Simulation summary

| formula | space group | method | remark | result |
|---|---|---|---|---|
| PdCo3 | P-6m2 | DFT (PBEsol) | - | volume of the conventional unit cell (Z = 1) 46.76 Å³; volume per atom 11.69 Å³ |
| CdCl3 | C2 | DFT (r2SCAN) | doubtful: it relaxed to a cell whose proportions differ from the given one's by over 8% | unit cell volume 460.8 Å³; number of formula units Z 4 |